Calculated properties

compound & space group & system & method & result & lab value \\
\hline
Sc$_{5}$ZrCu$_{4}$ & P4/mmm & - & r2SCAN & formation energy relative to the convex hull 20 meV per atom; cohesive energy E$_{c}$ 4.35 eV atom⁻¹; DOS at E$_{F}$ 0.74 per eV per atom; unrenormalized Sommerfeld coefficient γ$_{0}$ 17.5 mJ/(mol K²); density 5.17 g/cc & - \\
Ta$_{2}$V$_{3}$Mo & R-3m & - & r2SCAN & formation energy relative to the convex hull 0.0 meV per atom; cohesive energy E$_{c}$ 6.11 eV atom⁻¹; DOS at E$_{F}$ 0.33 per eV per atom; unrenormalized Sommerfeld coefficient γ$_{0}$ 4.68 mJ/(mol K²); density 10.96 g/cc; formation energy with SOC -0.182 eV atom⁻¹ & - \\
Ho-123 (Ba2HoCu3O7) & - & - & r2SCAN & formation energy relative to the convex hull 11 meV per atom; DOS at E$_{F}$ 0.19 per eV per atom; unrenormalized Sommerfeld coefficient γ$_{0}$ 6.0 mJ/(mol K²); density 7.20 g/cc; total magnetic moment μ$_{tot}$ excluding 4f electrons 0.00 μB per formula unit & density 7.09 g/cm³ \\
LaIrRh & Imma & - & PBEsol+DMFT & Sommerfeld constant 3.264 mJ/(mol K²) & - \\
CaFe$_{3}$O$_{5}$ & Cmcm & - & r2SCAN+U & Cv (T = 50 K) 18.9 J/(mol K); Cv (T = 100 K) 68.4 J/(mol K); Cv (T = 200 K) 144.0 J/(mol K); Cv (T = 298 K) 180.0 J/(mol K); Cv (T = 600 K) 211.5 J/(mol K); Cv (T = 1000 K) 219.6 J/(mol K) & - \\
CuS & Fm-3m & - & PBEsol+DMFT & Sommerfeld constant 2.376 mJ/(mol K²) & - \\
Ni$_{4}$B$_{3}$ & C2/c & - & r2SCAN & formation energy relative to the convex hull 0.0 meV per atom; cohesive energy E$_{c}$ 5.59 eV atom⁻¹; DOS at E$_{F}$ 0.39 per eV per atom; unrenormalized Sommerfeld coefficient γ$_{0}$ 6.44 mJ/(mol K²); density 7.60 g/cc & density 7.43 g/cm³ (monoclinic, theoretical density) \\
C15 TaV2 & Fd-3m & - & PBEsol+DMFT & Sommerfeld constant 17.526 mJ/(mol K²) & - \\
CsUO$_{3}$Cl & P2$_{1}$/m & - & r2SCAN & S$_{vib}$ at 50 K 34.2 J/(mol K); S$_{vib}$ at 100 K 79.8 J/(mol K); S$_{vib}$ at 200 K 148.2 J/(mol K); S$_{vib}$ at 298 K 196.2 J/(mol K); S$_{vib}$ at 600 K 291.0 J/(mol K); S$_{vib}$ at 1000 K 364.8 J/(mol K) & - \\
ScRuB2 & Pnma & - & r2SCAN & formation energy relative to the convex hull 22 meV per atom; cohesive energy E$_{c}$ 6.44 eV atom⁻¹; DOS at E$_{F}$ 0.50 per eV per atom; unrenormalized Sommerfeld coefficient γ$_{0}$ 4.72 mJ/(mol K²); density 6.22 g/cc & - \\
CaY2S3 & Immm & - & r2SCAN & formation energy relative to the convex hull 17 meV per atom; cohesive energy E$_{c}$ 5.51 eV atom⁻¹; DOS at E$_{F}$ 0.34 per eV per atom; unrenormalized Sommerfeld coefficient γ$_{0}$ 4.80 mJ/(mol K²); density 4.04 g/cc & - \\
AgCuS2 & Pmmm & - & r2SCAN & formation energy relative to the convex hull 66 meV per atom; cohesive energy E$_{c}$ 3.30 eV atom⁻¹; DOS at E$_{F}$ 0.41 per eV per atom; unrenormalized Sommerfeld coefficient γ$_{0}$ 3.88 mJ/(mol K²); density 4.84 g/cc & - \\
YbP & Fm-3m & - & r2SCAN & formation energy relative to the convex hull 0.0 meV per atom; cohesive energy E$_{c}$ 4.14 eV atom⁻¹; DOS at E$_{F}$ 2.27 per eV per atom; unrenormalized Sommerfeld coefficient γ$_{0}$ 10.72 mJ/(mol K²); density 7.69 g/cc; formation energy with SOC -1.499 eV atom⁻¹ & density 7.907 g/cm³ (X-ray) \\
CsY(SeO$_{3}$)Cl$_{2}$ & P2$_{1}$/c & - & r2SCAN+rVV10 & Cv (T = 50 K) 64.0 J/(mol K); Cv (T = 100 K) 108.8 J/(mol K); Cv (T = 200 K) 149.6 J/(mol K); Cv (T = 298 K) 168.8 J/(mol K); Cv (T = 600 K) 189.6 J/(mol K); Cv (T = 1000 K) 195.2 J/(mol K) & - \\
GeS & P6$_{3}$mc & - & r2SCAN+rVV10 & S$_{vib}$ at 50 K 10.8 J/(mol K); S$_{vib}$ at 100 K 26.0 J/(mol K); S$_{vib}$ at 200 K 51.0 J/(mol K); S$_{vib}$ at 298 K 68.6 J/(mol K); S$_{vib}$ at 600 K 101.8 J/(mol K); S$_{vib}$ at 1000 K 127.0 J/(mol K) & GeS (Pnma): standard entropy 17 cal/(mol K) (298.15 K) \\
PbCl2-type CaF$_{2}$ & - & - & PET-OMAD-S (machine-learned potential) & lowest optical phonon frequency at Γ (imaginary shown as negative) 83.54 cm-1; mean coefficient of linear thermal expansion at T = 300 K 20.35 ×10⁻⁶ K⁻¹; Grüneisen parameter at 300 K 1.544; heat capacity at constant pressure (300 K) 67.68 J/(mol K); S at 298.15 K 72.96 J/(mol K) & CaF2 (Fm-3m): linear thermal expansion coefficient 19 10⁻⁶/K (293 K), heat capacity 66.6 J/(mol K); CaF2 (fluorite, Fm-3m): Grüneisen parameter 1.7, standard entropy 68.87 J/(mol K) (298.15 K) \\
Ba$_{4}$SrInAl$_{5}$ & P-6m2 & - & r2SCAN & formation energy relative to the convex hull 0.0 meV per atom; cohesive energy E$_{c}$ 3.11 eV atom⁻¹; DOS at E$_{F}$ 0.75 per eV per atom; unrenormalized Sommerfeld coefficient γ$_{0}$ 19.5 mJ/(mol K²); density 4.15 g/cc & - \\
NaZnF3 & Pnma & - & r2SCAN & S$_{vib}$ at 50 K 9.0 J/(mol K); S$_{vib}$ at 100 K 35.5 J/(mol K); S$_{vib}$ at 200 K 90.0 J/(mol K); S$_{vib}$ at 298 K 131.5 J/(mol K); S$_{vib}$ at 600 K 213.0 J/(mol K); S$_{vib}$ at 1000 K 275.5 J/(mol K) & - \\
Cu6Zn2Ge & P-1 & - & r2SCAN & formation energy relative to the convex hull 44 meV per atom; cohesive energy E$_{c}$ 3.38 eV atom⁻¹; DOS at E$_{F}$ 0.26 per eV per atom; unrenormalized Sommerfeld coefficient γ$_{0}$ 5.49 mJ/(mol K²); density 8.76 g/cc & - \\
Gd5Sn3 & P63/mcm & - & r2SCAN & formation energy relative to the convex hull 20 meV per atom; cohesive energy E$_{c}$ 4.56 eV atom⁻¹; DOS at E$_{F}$ 0.29 per eV per atom; unrenormalized Sommerfeld coefficient γ$_{0}$ 5.52 mJ/(mol K²); density 7.98 g/cc; formation energy with SOC -0.826 eV atom⁻¹ & - \\
ullmannite-type BiIrS & - & - & r2SCAN & Cv (T = 50 K) 20.4 J/(mol K); Cv (T = 100 K) 44.1 J/(mol K); Cv (T = 200 K) 63.3 J/(mol K); Cv (T = 298 K) 69.3 J/(mol K); Cv (T = 600 K) 73.2 J/(mol K); Cv (T = 1000 K) 74.4 J/(mol K) & - \\
ErSF & P4/nmm & - & r2SCAN & Cv (T = 50 K) 13.8 J/(mol K); Cv (T = 100 K) 36.0 J/(mol K); Cv (T = 200 K) 59.4 J/(mol K); Cv (T = 298 K) 67.2 J/(mol K); Cv (T = 600 K) 72.9 J/(mol K); Cv (T = 1000 K) 74.1 J/(mol K) & - \\
Ba6Au5 & Immm & - & r2SCAN & formation energy relative to the convex hull 21 meV per atom; cohesive energy E$_{c}$ 3.37 eV atom⁻¹; DOS at E$_{F}$ 0.84 per eV per atom; unrenormalized Sommerfeld coefficient γ$_{0}$ 21.8 mJ/(mol K²); density 7.89 g/cc; formation energy with SOC -0.702 eV atom⁻¹ & - \\
MnSc$_{2}$SnO$_{6}$ & R3 & - & r2SCAN+U & S$_{vib}$ at 50 K 7 J/(mol K); S$_{vib}$ at 100 K 36 J/(mol K); S$_{vib}$ at 200 K 112 J/(mol K); S$_{vib}$ at 298 K 181 J/(mol K); S$_{vib}$ at 600 K 333 J/(mol K); S$_{vib}$ at 1000 K 455 J/(mol K) & - \\
CuAuF$_{6}$ & P2$_{1}$/c & - & r2SCAN & Cv (T = 50 K) 34.4 J/(mol K); Cv (T = 100 K) 88.0 J/(mol K); Cv (T = 200 K) 148.0 J/(mol K); Cv (T = 298 K) 172.0 J/(mol K); Cv (T = 600 K) 192.0 J/(mol K); Cv (T = 1000 K) 196.8 J/(mol K) & - \\
MnFeB & P4/nbm & periodic 2/2 multilayer & PBEsol+DMFT & Sommerfeld constant 17.673 mJ/(mol K²) & - \\
RuIr$_{2}$Co & P4/mmm & (110) facet, film thickness 5.7 Å & PBEsol+DMFT & Sommerfeld constant 21.100 mJ/(mol K²) & - \\
Zr$_{3}$ZnAl$_{3}$Ge$_{2}$ & P-62m & - & r2SCAN & formation energy relative to the convex hull 74 meV per atom; cohesive energy E$_{c}$ 4.68 eV atom⁻¹; DOS at E$_{F}$ 0.56 per eV per atom; unrenormalized Sommerfeld coefficient γ$_{0}$ 11.79 mJ/(mol K²); density 6.02 g/cc & - \\
Fe$_{2}$WO$_{6}$ & Pbcn & - & harmonic phonons (r2SCAN+U, with PBEsol+U's Born charges) & first phononic bandgap edge ratio f$_{upper}$/f$_{lower}$ from r2SCAN+U (1 when there is no gap) 1.03; vibrational zero-point energy at the r2SCAN+U level 70.2 meV per atom; r2SCAN+U vibrational entropy S$_{vib}$ at 298 K 158.4 J/(mol K); phonon heat capacity at 298 K in the harmonic approximation (r2SCAN+U) 168.3 J/(mol K) & - \\
Ba$_{2}$Rh$_{12}$Sb$_{7}$ & P-6 & - & r2SCAN, harmonic & lattice vibrational entropy (r2SCAN, T = 298 K) 817 J/(mol K); highest zone-centre mode frequency from r²SCAN, neglecting LO–TO splitting 241 cm-1; softest unstable phonon frequency calculated with the r2SCAN functional (negative, or 0 if there is none) 0 cm-1; lowest Γ-point optical phonon frequency (r2SCAN, negative if imaginary) 35 cm-1; r²SCAN mean phonon frequency 136 cm-1; ZPVE (r²SCAN) 25.2 meV per atom & - \\
half-Heusler TiFeSb & - & - & r2SCAN & heat capacity per unit mass at 300 K 0.318 J/(g K); molar electronic heat capacity C$_{e}$ 0.9 J/(mol K) & - \\
Cu$_{3}$Se$_{2}$ & R3m & - & r2SCAN & formation energy relative to the convex hull 50 meV per atom; cohesive energy E$_{c}$ 3.49 eV atom⁻¹; DOS at E$_{F}$ 0.55 per eV per atom; unrenormalized Sommerfeld coefficient γ$_{0}$ 6.50 mJ/(mol K²); density 6.47 g/cc & Cu3Se2 (umangite, P-421m): density 6.604 g/cm³ (X-ray density) \\